Crystal & Symmetry & System & Theory & Remark & Result \\
\hline
InMoO₄ & P-3m1 & - & r2SCAN+U & - & formation energy from the elements -1.81 eV/atom \\
ordered Cd₀.₁₂₅Zn₀.₈₇₅S₀.₈₇₅Se₀.₁₂₅ & P3m1 & substitutional bromine on the selenium site (Br_Se), 1/4 substitution & DFT-PBEsol & - & energy of substitution 0.65 eV \\
Ti₄Pd₃Au & Pm & - & DFT-HSE06 & - & magnetic moment per atom 0.45 Bohr magnetons per atom \\
Rb₅AgO₂Te & P4/mmm & - & DFT-r2SCAN & doubtful & mh* (harmonic average over directions) 2.124 m_e \\
LuPaO₄ & R-3m & - & DFT-r2SCAN & - & rigidity modulus 96 GPa; tensile modulus 249 GPa \\
Zr₁₀RhSnSb₄ & I422 & - & DFT-r2SCAN & - & computed band-gap energy (incl. SOC) 0.00 eV \\
silver titanyl phosphate (AgTiO(PO₄)) & C2/c & - & DFT-r2SCAN & - & rigidity modulus 36.7 GPa; tensile modulus 100 GPa; Poisson ratio 0.36; crystal density 4.74 g cm⁻³; hydrostatic bulk modulus 114 GPa; Ranganathan–Ostoja-Starzewski anisotropy index 9.5 \\
Sc3PtAl3Sn2 & P-62m & - & DFT-r2SCAN & - & ħω_p 3.22 eV; rms band velocity at the Fermi level 3.75 ×10⁵ m/s; ρ0 × λ 20.1 ×10⁻¹⁶ Ω m²; lowest Drude plasma frequency 2.64 eV; largest principal plasma frequency 3.47 eV; ρ0λ along the best axis 17.7 ×10⁻¹⁶ Ω m² \\